DFT results

With r²SCAN, we obtain for Sr4AgGa (space group C2/c) an average net Bader charge per Sr atom of 1.11 e, an average net Bader charge per Ag atom of -1.81 e and an average net Bader charge per Ga atom of -2.62 e.
With r2SCAN+rVV10, we obtain for K2LiCdBr5 (space group Cmc21) an average net Bader charge per K atom of 0.85 e, an average net Bader charge per Li atom of 0.89 e, an average net Bader charge per Cd atom of 1.09 e and an average net Bader charge per Br atom of -0.73 e.